Computed values

Sc2Ni2Si (C2/c) by r2SCAN meta-GGA -> convex hull distance ΔE_hull 20 meV atom⁻¹, cohesive energy (E_coh) 5.12 eV atom⁻¹, N(EF) 0.60 per eV per atom, unrenormalized Sommerfeld coefficient γ0 7.05 mJ/(mol K²), crystallographic density Dx 5.14 g/cm³
Ta3CrGa2C2 (P3m1) by r2SCAN meta-GGA -> convex hull distance ΔE_hull 65 meV atom⁻¹, cohesive energy (E_coh) 6.48 eV atom⁻¹, N(EF) 0.36 per eV per atom, unrenormalized Sommerfeld coefficient γ0 6.72 mJ/(mol K²), crystallographic density Dx 11.49 g/cm³, formation enthalpy with spin-orbit coupling -0.449 eV atom⁻¹